Computed values

r2SCAN meta-GGA run on Zr6ZnO in P-1 finished: DOS at the Fermi level = 0.61 per eV per atom
r2SCAN meta-GGA run on HfZr3CN3 in Pm-3m finished: DOS at the Fermi level = 0.29 per eV per atom
r2SCAN meta-GGA run on Ag7 F12 In1 in R-3, no. 148 finished: DOS at the Fermi level = 0.39 per eV per atom
r2SCAN meta-GGA run on Mn4 Nb3 Ta1 in P4/mmm, no. 123 finished: DOS at the Fermi level = 0.29 per eV per atom
r2SCAN+rVV10 run on I1 P1 Yb2 in R-3m, no. 166 finished: DOS at the Fermi level = 0.68 per eV per atom
r2SCAN meta-GGA run on Hf3Pt4 in R-3 finished: DOS at the Fermi level = 0.48 per eV per atom
r2SCAN meta-GGA run on La3ScGe2 in Immm finished: DOS at the Fermi level = 0.73 per eV per atom
r2SCAN meta-GGA run on Co1 Ni2 P1 in Pnma, no. 62 finished: DOS at the Fermi level = 0.38 per eV per atom
r2SCAN+rVV10 run on calcium monocarbide in C2/m, no. 12 finished: DOS at the Fermi level = 0.49 per eV per atom
r2SCAN meta-GGA run on Fe4 Nb5 P4 in I4/m, no. 87 finished: DOS at the Fermi level = 0.48 per eV per atom
r2SCAN meta-GGA run on Cu1 Ni4 Si1 in C2/m, no. 12 finished: DOS at the Fermi level = 0.61 per eV per atom
r2SCAN meta-GGA run on Ni1 Sb4 Sn1 Zr10 in I422, no. 97 finished: DOS at the Fermi level = 0.68 per eV per atom
r2SCAN meta-GGA run on Ni1 Rh2 in P4/nmm, no. 129 finished: DOS at the Fermi level = 1.16 per eV per atom
r2SCAN meta-GGA run on Cr2Rh9Zn in P4/mmm finished: DOS at the Fermi level = 1.09 per eV per atom
r2SCAN meta-GGA run on Co1 Fe1 Ni1 V1 in Pmmm, no. 47 finished: DOS at the Fermi level = 0.44 per eV per atom
r2SCAN meta-GGA run on Mn3 Pd5 Sn2 in R-3m, no. 166 finished: DOS at the Fermi level = 0.41 per eV per atom